Simulation summary

With r2SCAN, we obtain for Ti<sub>4</sub>InC<sub>2</sub>Bi (P-6m2) an avg. Bader charge (Ti) of 1.48 e, an avg. Bader charge (In) of -0.82 e, an avg. Bader charge (C) of -2.15 e and an avg. Bader charge (Bi) of -0.78 e. Calculations on La3C3Cl2 (P21/c) with r2SCAN yield an avg. Bader charge (La) of 1.71 e, an avg. Bader charge (C) of -1.16 e and an avg. Bader charge (Cl) of -0.82 e.